{"compound": "BaInGa2Sn", "space_group": "Imm2", "method": "DFT (r2SCAN)", "electrons per atom (filled shells, Sn 5p)": 2.9, "band centre from the Fermi level (filled shells, Sn 5p) [eV]": -3.08}
{"compound": "monoclinic C14H16N2O6Zn", "space_group": "P2_1/c, No. 14", "method": "r2SCAN+rVV10", "electrons per atom (filled shells, C 2p)": 2.7, "band centre from the valence band top (filled shells, C 2p) [eV]": -4.91, "electrons per atom (filled shells, O 2p)": 4.9, "band centre from the valence band top (filled shells, O 2p) [eV]": -3.50}
{"compound": "Ca2Ir12P7", "space_group": "P-3", "method": "DFT (r2SCAN)", "electrons per atom (filled shells, Ir 5d)": 7.9, "band centre from the Fermi level (filled shells, Ir 5d) [eV]": -3.84, "electrons per atom (filled shells, P 3p)": 3.5, "band centre from the Fermi level (filled shells, P 3p) [eV]": -6.37}
{"compound": "monoclinic CdHg2Te3", "space_group": "Cc, No. 9", "method": "r2SCAN+rVV10", "electrons per atom (filled shells, Te 5p)": 4.9, "band centre from the valence band top (filled shells, Te 5p) [eV]": -2.31}
{"compound": "CuB4O7", "space_group": "Cmcm", "method": "DFT (r2SCAN)", "electrons per atom (filled shells, Cu 3d)": 9.2, "band centre from the valence band top (filled shells, Cu 3d) [eV]": -1.74, "electrons per atom (filled shells, B 2p)": 1.1, "band centre from the valence band top (filled shells, B 2p) [eV]": -6.57, "electrons per atom (filled shells, O 2p)": 4.9, "band centre from the valence band top (filled shells, O 2p) [eV]": -4.31}
{"compound": "orthorhombic Mg5Pd2Sc", "space_group": "Immm, No. 71", "method": "DFT (r2SCAN)", "electrons per atom (filled shells, Sc 3d)": 1.8, "band centre from the Fermi level (filled shells, Sc 3d) [eV]": -1.51, "electrons per atom (filled shells, Pd 4d)": 9.6, "band centre from the Fermi level (filled shells, Pd 4d) [eV]": -3.19}
{"compound": "orthorhombic ordered Hf0.25Zr0.75", "space_group": "Imm2, No. 44", "method": "DFT (r2SCAN)", "electrons per atom (filled shells, Hf 5d)": 3.0, "band centre from the Fermi level (filled shells, Hf 5d) [eV]": -1.61, "electrons per atom (filled shells, Zr 4d)": 3.1, "band centre from the Fermi level (filled shells, Zr 4d) [eV]": -1.61}
{"compound": "tetragonal Ni2SnTi2", "space_group": "P4_2/mnm, No. 136", "method": "DFT (r2SCAN)", "electrons per atom (filled shells, Sn 5p)": 3.2, "band centre from the Fermi level (filled shells, Sn 5p) [eV]": -3.71}